According to HSE, MnBi2SnO6 (Cm, No. 8) (remark: another spin order may be lower) has a magnetic moment of 4.88 μB per formula unit.

At the r²SCAN level, Dy2AlS (Cmcm, No. 63) (remark: 4f moments left out) shows a total spin moment per formula unit of 0.00 μB.

At the rev-vdW-DF2 level, TiSeS (P21/m, No. 11) shows a net magnetisation of 0.00 μB per formula unit.

According to HSE, Sb2O5 (C2/m, No. 12) has a total spin moment of 0.00 μB per formula unit.

At the r²SCAN level, Rb2TeO4 (I-4) shows a total spin moment of 0.00 μB per formula unit.

At the rev-vdW-DF2 level, Cu3Te2 (R-3m) shows a total magnetic moment per formula unit of 0.00 μB.

According to r²SCAN, Mn3Fe3Si2B (P-62m) has a net moment of 15.02 μB/formula unit.

At the r2SCAN+U level, Ba2MnF7 (P21, No. 4) (remark: the magnetic order is undecided) shows a magnetic moment of 4.0 μB/formula unit.

At the r2SCAN+rVV10 level, Sr8Ag2N (C2/m, No. 12) shows a magnetic moment of 0.85 μB/formula unit.

According to r²SCAN, SmIrIn (P-62m, No. 189) (remark: 4f moments left out) has a net magnetic moment of 0.00 μB per formula unit.

According to GGA-PBEsol, Y2PdMn3Ga4 (P-4m2, No. 115) (remark: another spin order may be lower) has a magnetic moment per formula unit of 9.30 μB.

According to r2SCAN+U, Ac2MnScO6 (P4/mmm) has a net moment per formula unit of 4.0 μB.

According to r2SCAN+rVV10, HgInGaSe2 (Pmn21, No. 31) has a total spin moment of 0.00 μB/formula unit.

At the OFR2 level, U2CoPtPb (Pmc21, No. 26) (remark: another spin order may be lower) shows a total magnetic moment of 3.09 μB per formula unit.

At the r²SCAN level, m-LaNbO4 shows a total magnetic moment per formula unit of 0.00 Bohr magnetons.

At the r²SCAN level, Nb2Ni3Si (R-3m, No. 166) shows a net moment of 2.80 μB/formula unit.

According to GGA-PBE, AlSiP3 (Pnma, No. 62) has a magnetic moment of 0.00 μB per formula unit.

According to GGA-PBEsol, Rh2CoNiAl4 (P4/mmm, No. 123) has a magnetic moment per formula unit of 0.18 μB.

According to HSE, IrTl2BiO8 (Cmmm, No. 65) (remark: another spin order may be lower) has a magnetic moment of 1.99 μB/formula unit.

According to rev-vdW-DF2, Sb4S3 (R-3m, No. 166) has a total magnetic moment per formula unit of 0.00 μB.

At the r²SCAN level, MgFe6Ge6 (P6/mmm) shows a magnetic moment of 0.00 μB/formula unit.

At the HSE level, MnNi5Ga6 (Immm, No. 71) (remark: not the ground state) shows a net magnetisation of 3.76 μB per formula unit.

According to rev-vdW-DF2, KTe3 (Cmcm, No. 63) has a magnetic moment per formula unit of 0.00 μB.

According to r²SCAN, Sr2Gd5As5O2 (I4/mmm, No. 139) (remark: the magnetic order is undecided) has a total spin moment per formula unit of 0.00 μB.